formula	symmetry	system	method	work of adhesion at the interface with Cu(001) calculated with the r2SCAN functional [J/m^2]	Wad/W_coh with Cu(001) (r2SCAN)	interfacial energy with Cu(001) (r2SCAN) [J/m^2]
beta-MoB2	R-3m	partner: Cu(001)	r2SCAN meta-GGA	2.64	0.76	1.50